Calculated properties

Q: What does HSE06 give for Nb₃InN (space group Cmcm, #63)?
A: The formation enthalpy is -0.56 eV/atom.

Task: estimate the r2SCAN result for Ba₂Sn₃Ge₂ (space group C2/m, #12).
Answer: average Bader volume of Ba 29.4 Å3, average Bader volume of Sn 35.3 Å3 and average Bader volume of Ge 28.2 Å3

Q: What does r2SCAN+rVV10 give for Ca₃BiP (space group C2/c, #15)?
A: The closest Ca–P contact distance is 2.75 angstrom and the closest Ca–Bi contact distance is 3.19 angstrom.

Q: What does r2SCAN+rVV10 give for BaSn6Bi2 (space group C2/m)?
A: The calculated band gap is 0.00 eV.

Task: estimate the LDA result for the (001) surface of Au8Sn (space group I4/mmm) (4.1 Å film) (remark: doubtful: it includes the strain energy of another functional's geometry).
Answer: surface energy σ 1.65 J/m2

Q: What does r2SCAN+U give for Tl₂HgUBr₆ (space group P1, #1)?
A: The average Bader volume of Tl is 33.5 Å3, the average Bader volume of Hg is 45.3 Å3, the average Bader volume of U is 20.3 Å3 and the average Bader volume of Br is 41.0 Å3.

Q: What does r2SCAN+rVV10 give for KN₃(112) covered by VB₂(101̄1)?
A: The d_min (film–substrate) is 2.25 angstrom and the interface dipole Δ is 2.13 eV.

Q: What does r2SCAN give for ordered Zr₀.₅Ti₁.₅Rh (space group P4mm, #99)?
A: The closest Ti–Rh contact distance is 2.65 angstrom and the closest Zr–Rh contact distance is 2.86 angstrom.

Task: estimate the HSE06+D3(BJ) result for In₂GaSe₂S (space group P3m1, #156) (+1.2% shear strain between [1-100] and [0001]).
Answer: calculated band gap 1.37 eV

Task: estimate the PET-OMAD-S+D3(BJ) (machine-learned potential) result for a sheet of Ta2W2O11 (space group R-3m) (2 layers).
Answer: cleaving energy 0.58 J/m2

Q: What does r2SCAN+rVV10 give for Cs2Au2VTe4 (space group C222)?
A: The calculated band gap with SOC is 0.00 eV.

Q: What does r2SCAN give for Fr₂HCl (space group R3̄m, #166)?
A: The lattice constant a is 4.829 angstrom and the c-axis length is 23.97 angstrom.

Task: estimate the r2SCAN result for LiSr3As2H (space group Pnma).
Answer: electron–LO-phonon coupling constant α_e 1.92 and polaron binding energy for electrons 58 meV

Q: What does HSE06 give for Li₂HfN₂ (space group P3̄m1, #164)?
A: The calculated smallest direct gap is 3.86 eV and the calculated band gap with SOC is 2.89 eV.

Task: estimate the r2SCAN+rVV10 result for C₁₂H₁₂N₂O₅ (space group P1̄, #2).
Answer: hull distance 384 meV per atom, atomization energy per atom 4.85 eV/atom and crystal density 1.54 g/cc

Task: estimate the r2SCAN+rVV10 result for Cm2TeS2 (space group P-3m1).
Answer: average volume per atom 27.6 Å³ per atom